Simulation summary

ScMgPt6 (space group P4/mmm) by DFT (r2SCAN) → absorption cross section per unit volume of a small sphere in water from 400 to 700 nm 9.3 μm²/μm³, absorption cross section per unit volume of a small sphere in water from 700 to 1350 nm 5.0 μm²/μm³